Q: What does r2SCAN give for Zr₃Co/4H-SiC(000-1)?
A: The interface energy is 0.54 J/m².

Task: estimate the r2SCAN result for RuAl/SiGe(001).
Answer: interface energy 0.43 J/m²